First-principles data

Au3Bi (P6_3/mmc); DFT (r2SCAN); Au 5d contribution to N(E_F) in states per eV per Au atom 0.071; Bi 6s contribution to N(E_F) in states per eV per Bi atom 0.017; Bi 6p contribution to N(E_F) in states per eV per Bi atom 0.50
CsPbBr3 (I4/mcm); hybrid DFT (HSE06); calculated direct band gap 2.516 eV
Ca2InRuO6 (P2_1/c); DFT (r2SCAN); convex hull distance ΔE_hull 0.0 meV per atom; atomization energy per atom 5.23 eV per atom; density ρ 5.36 g/cm^3
CuBe2B (Pnma); DFT (r2SCAN); magnetic moment per atom 0.00 Bohr magnetons per atom
CdSn3O4 (Amm2), +1% biaxial strain in the (001) plane; r2SCAN+D3(BJ); longest Cd bond length in the first coordination shell 2.268 Å; (001) out-of-plane strain -0.454 %
KAcS2 (R-3m); hybrid DFT (HSE06); calculated band gap E_g 3.77 eV
MgMoO4 (magnesium molybdate) (Cmcm); DFT (r2SCAN); shear modulus G 43.9 GPa; Young's modulus 108 GPa; Poisson ratio (ν) 0.22; density ρ 3.90 g/cm^3; B 60.8 GPa; universal elastic anisotropy (A_U) 0.43
CaNi3B2 (P6/mmm); DFT (r2SCAN); Ca 3d contribution to N(E_F) in states per eV per Ca atom 0.098; Ni 3d contribution to N(E_F) in states per eV per Ni atom 0.52; B 2p contribution to N(E_F) in states per eV per B atom 0.32
GdCuS2 (P2_1/c); DFT (r2SCAN); rms displacement of Gd along the a axis at 298 K 0.085 Å; root-mean-square displacement of gadolinium atoms along b at 298 K 0.077 Å; √⟨u_c²⟩ of Gd at 298 K 0.084 Å; rms displacement of Cu along the a axis at 298 K 0.107 Å; root-mean-square displacement of copper atoms along b at 298 K 0.116 Å; √⟨u_c²⟩ of Cu at 298 K 0.126 Å
(100) MgCdTe2 surface (P-4m2), outermost layer a half-occupied layer of CdTe, subsurface MgTe, from the bulk band edges; hybrid DFT (HSE06); surface ionisation energy 6.16 eV
tetragonal Ga2AsP(112) [zincblende (110)] deposited on tetragonal BaSrTi2O6(100) [perovskite (110)]; r2SCAN+rVV10 with HSE06 band edges; valence band offset of Ga2AsP with respect to BaSrTi2O6 3.21 eV; conduction band offset of Ga2AsP with respect to BaSrTi2O6 1.66 eV
CaTa2O6 (calcium metatantalate) (C2/m), electrons as charge carriers; r2SCAN + spin-orbit coupling; thermopower at 900 K for a doping level of 1e+18 cm⁻³ -774 μV/K; thermopower at 900 K for a doping level of 1e+19 cm⁻³ -576 μV/K; thermopower at 900 K for a doping level of 1e+20 cm⁻³ -379 μV/K; thermopower at 900 K for a doping level of 1e+21 cm⁻³ -194 μV/K